Ba3SrSn2S8 [C2] by MS0 => cell volume (28 atoms) 845.5 Å³
Cd3SiS [P3m1] by DFT (PBEsol) => cell volume 103.3 Å³, number of atoms in the cell 5
YCu2Al3 [P6/mmm] by DFT (r2SCAN) => cell volume (Z = 1) 98.52 Å³
silver oxide (Ag2O) [Imma] by GAM (remark: doubtful: it relaxed to a cell whose proportions differ from the given one's by over 8%) => cell volume (12 atoms) 238.0 Å³
NaAlSiS4 [I-4] by DFT (PBE) => cell volume (14 atoms) 327.0 Å³
AgNaBr2 [R-3m] by PBE+D3 => cell volume (hexagonal axes, 12 atoms) 304.6 Å³
YInCO [R-3m] by SOGGA => cell volume (hexagonal axes) 366.5 Å³, number of atoms in the cell 24
W3Os2SiC [Fd-3m] by DFT (PBEsol) => cell volume (112 atoms) 1467 Å³
Sr2ZrPtO6 [I4/m] by N12 => cell volume 256.4 Å³, number of atoms in the cell 20
AuAlSe2 [P4_2/m] by PET-MAD-S 1.6 (machine-learned potential) => cell volume (Z = 2) 230.6 Å³
GaSe2 [P1] by hybrid DFT (HSE06) => cell volume (6 atoms) 160.8 Å³
Co3PdSi4 [R3] by DFT (LDA) => cell volume (hexagonal axes, 24 atoms) 267.5 Å³
CoRh3P4S4 [R3] by DFT (r2SCAN) => cell volume (hexagonal axes, Z = 3) 527.7 Å³, volume per atom 14.66 Å³
Fe6Ga2B [P-62m] by PET-OMat-S (machine-learned potential) => cell volume 103.7 Å³, number of atoms in the cell 9, volume per atom 11.53 Å³
RbK3Na2As2 [P3m1] by DFT (PBEsol) => cell volume 261.0 Å³, number of formula units Z 1
Fe5Al4 [I4/mmm] by DFT (r2SCAN) => cell volume (Z = 2) 232.7 Å³
NiAu2In [P4/mmm] by vdW-DF-C09 => cell volume 65.67 Å³, number of formula units Z 1
ScAgCuIn [F-43m] by DFT (r2SCAN) => cell volume 283.1 Å³, number of atoms in the cell 16
Pb8Zr4Ti3GeO24 [I4mm] by r²SCANh => cell volume (Z = 2) 1059 Å³, volume per atom 13.24 Å³
Ti2V2CN3 [Cmmm] by DFT (PBEsol) => cell volume 143.7 Å³, number of formula units Z 2
calomel (mercurous chloride) by rev-vdW-DF2 => cell volume 222.8 Å³, number of atoms in the cell 8, volume per atom 27.85 Å³
ScPd4Au3 [I4/mmm] by DFT (PBEsol) => cell volume (16 atoms) 253.3 Å³
Ca3YSbTe3 [Pm-3m] by hybrid DFT (HSE06) => cell volume 251.8 Å³, number of formula units Z 1
K2PdO2 [Immm] by optB88-vdW => cell volume (10 atoms) 163.3 Å³, volume per atom 16.33 Å³